Within r2SCAN meta-GGA, Y2MgCu3 [#164] is found to have an unscreened free-carrier plasma energy ħω_p of 3.62 eV, a lowest bare plasma energy over all polarisations of 3.39 eV, a lowest bulk plasmon energy of 12.43 eV, a localised surface plasmon Q factor (−ε1/ε2) for 633 nm light of 0.58, a solar absorptance αs (opaque) of 36 % and a luminous transmittance of a 10 nm thick film of 47 %.
Within r2SCAN meta-GGA, Y2NiRh [#11] is found to have an unscreened free-carrier plasma energy ħω_p of 3.84 eV, a lowest bare plasma energy over all polarisations of 3.19 eV, a lowest bulk plasmon energy of 9.22 eV, a localised surface plasmon Q factor (−ε1/ε2) for 633 nm light of 0.14, a solar absorptance αs (opaque) of 42 % and a luminous transmittance of a 10 nm thick film of 21 %.
Within r2SCAN meta-GGA, LaAu4Ga4 [#137] is found to have an unscreened free-carrier plasma energy ħω_p of 4.58 eV, a lowest bare plasma energy over all polarisations of 3.92 eV, a lowest bulk plasmon energy of 12.21 eV, a localised surface plasmon Q factor (−ε1/ε2) for 633 nm light of 0.32, a solar absorptance αs (opaque) of 33 % and a luminous transmittance of a 10 nm thick film of 18 %.
Within r2SCAN meta-GGA, HfTa4W [C2/m] is found to have an unscreened free-carrier plasma energy ħω_p of 6.14 eV, a lowest bare plasma energy over all polarisations of 5.28 eV, a lowest bulk plasmon energy of 21.44 eV, a localised surface plasmon Q factor (−ε1/ε2) for 633 nm light of 0.32, a solar absorptance αs (opaque) of 36 % and a luminous transmittance of a 10 nm thick film of 32 %.
YbNi2Ge2 [#139] was studied in r2SCAN meta-GGA, where its unscreened free-carrier plasma energy ħω_p equals 4.66 eV, its lowest bare plasma energy over all polarisations equals 4.49 eV, its lowest bulk plasmon energy equals 16.60 eV, its localised surface plasmon Q factor (−ε1/ε2) for 633 nm light equals 0.30, its solar absorptance αs (opaque) equals 40 % and its luminous transmittance of a 10 nm thick film equals 45 %.
ordered Mg0.5Zn2.5Pd2 [#123] was studied in r2SCAN meta-GGA, where its unscreened free-carrier plasma energy ħω_p equals 5.99 eV, its lowest bare plasma energy over all polarisations equals 5.07 eV, its lowest bulk plasmon energy equals 11.90 eV, its localised surface plasmon Q factor (−ε1/ε2) for 633 nm light equals 1.2, its solar absorptance αs (opaque) equals 27 % and its luminous transmittance of a 10 nm thick film equals 36 %.
SrNiBi2 [#12] was studied in r2SCAN+rVV10, where its unscreened free-carrier plasma energy ħω_p equals 4.64 eV, its lowest bare plasma energy over all polarisations equals 1.38 eV, its lowest bulk plasmon energy equals 13.12 eV, its localised surface plasmon Q factor (−ε1/ε2) for 633 nm light equals 0.98, its solar absorptance αs (opaque) equals 40 % and its luminous transmittance of a 10 nm thick film equals 53 %.
Within r2SCAN+rVV10, CaInSnBi [#47] is found to have an unscreened free-carrier plasma energy ħω_p of 7.09 eV, a lowest bare plasma energy over all polarisations of 5.98 eV, a lowest bulk plasmon energy of 12.07 eV, a localised surface plasmon Q factor (−ε1/ε2) for 633 nm light of 0.96, a solar absorptance αs (opaque) of 22 % and a luminous transmittance of a 10 nm thick film of 22 %.
ScPt2Ge [#194] was studied in r2SCAN meta-GGA, where its unscreened free-carrier plasma energy ħω_p equals 4.47 eV, its lowest bare plasma energy over all polarisations equals 2.27 eV, its lowest bulk plasmon energy equals 14.14 eV, its solar absorptance αs (opaque) equals 48 %, its luminous transmittance of a 10 nm thick film equals 39 % and its hyperbolic bandwidth equals 0.12 eV.
Within r2SCAN meta-GGA, La2IrPt3Al4 [#115] is found to have an unscreened free-carrier plasma energy ħω_p of 3.99 eV, a lowest bare plasma energy over all polarisations of 2.94 eV, a lowest bulk plasmon energy of 14.42 eV, a localised surface plasmon Q factor (−ε1/ε2) for 633 nm light of 0.25, a solar absorptance αs (opaque) of 41 % and a luminous transmittance of a 10 nm thick film of 30 %.
MnIr3Al4 [#47] was studied in r2SCAN meta-GGA, where its unscreened free-carrier plasma energy ħω_p equals 4.42 eV, its lowest bare plasma energy over all polarisations equals 3.57 eV, its solar absorptance αs (opaque) equals 46 %, its luminous transmittance of a 10 nm thick film equals 34 % and its mean imaginary part of the interband dielectric function from 800 to 2500 nm equals 28.
ScIr2Si4 [Pnma] was studied in r2SCAN meta-GGA, where its unscreened free-carrier plasma energy ħω_p equals 3.24 eV, its lowest bare plasma energy over all polarisations equals 1.80 eV, its lowest bulk plasmon energy equals 21.04 eV, its solar absorptance αs (opaque) equals 52 %, its luminous transmittance of a 10 nm thick film equals 28 % and its hyperbolic bandwidth equals 0.00 eV.
Within r2SCAN meta-GGA, ordered Sr0.5Ca0.5RuSi [#99] is found to have an unscreened free-carrier plasma energy ħω_p of 2.02 eV, a lowest bare plasma energy over all polarisations of 1.38 eV, a lowest bulk plasmon energy of 15.52 eV, a solar absorptance αs (opaque) of 52 %, a luminous transmittance of a 10 nm thick film of 37 % and a hyperbolic bandwidth of 0.05 eV.
Within r2SCAN meta-GGA, WIr2 [#62] is found to have an unscreened free-carrier plasma energy ħω_p of 2.96 eV, a lowest bare plasma energy over all polarisations of 2.74 eV, a solar absorptance αs (opaque) of 39 %, a luminous transmittance of a 10 nm thick film of 11 %, a hyperbolic bandwidth of 0.00 eV and a mean imaginary part of the interband dielectric function from 800 to 2500 nm of 53.
Within r2SCAN meta-GGA, TaNiCu [P-6m2] is found to have an unscreened free-carrier plasma energy ħω_p of 5.74 eV, a lowest bare plasma energy over all polarisations of 5.19 eV, a lowest bulk plasmon energy of 16.42 eV, a solar absorptance αs (opaque) of 40 %, a luminous transmittance of a 10 nm thick film of 15 % and a hyperbolic bandwidth of 0.00 eV.
Within r2SCAN meta-GGA, Sr2PtRhN2 [#47] is found to have an unscreened free-carrier plasma energy ħω_p of 5.02 eV, a lowest bare plasma energy over all polarisations of 1.15 eV, a lowest bulk plasmon energy of 11.45 eV, a localised surface plasmon Q factor (−ε1/ε2) for 633 nm light of 0.08, a solar absorptance αs (opaque) of 46 % and a luminous transmittance of a 10 nm thick film of 61 %.